DFT results

- pyrochlore Zr2Pu2O7: r²SCAN absolute local spin moment on Pu including SOC 4.22 μ_B, net spin magnetisation including spin-orbit coupling 9.72 μB per formula unit